{"compound": "orthorhombic HfVGa", "space_group": "Imma", "method": "r²SCAN", "avg. Bader vol. (Hf) [Å³]": 17.1, "avg. Bader vol. (V) [Å³]": 14.4, "avg. Bader vol. (Ga) [Å³]": 19.1}